Calculated properties

Task: estimate the r²SCAN result for Ca2Ir4InGe3 (P-4m2).
Answer: unit cell volume (10 atoms) 186.8 Å³

Task: estimate the rev-vdW-DF2 result for NiS2F2 (C2/m).
Answer: volume of the conventional unit cell 153.9 Å³, number of formula units Z 2 and volume per atom 15.39 Å³